DFT-LDA predicts that HfS2 (R-3m, #166) has a calculated direct band gap of 1.843 eV.